| crystal | symmetry | functional | result |
|---|---|---|---|
| Sm3RuGa3 | C2/m, no. 12 | r²SCAN+rVV10 | unit cell volume 630.3 Å³; number of formula units Z 4 |
| Ca2Hf3Ta2O13 | P1, no. 1 | r2SCAN | unit cell volume 236.8 Å³; number of atoms in the cell 20 |
| zirconium difluoride (ZrF2) | P6_3/mmc, no. 194 | HSE06+D3 | unit cell volume 79.92 Å³; number of formula units Z 2 |
| Mg3HgS4 | P-43m, no. 215 | r2SCAN | unit cell volume 187.5 Å³; number of formula units Z 1; volume per atom 23.44 Å³ |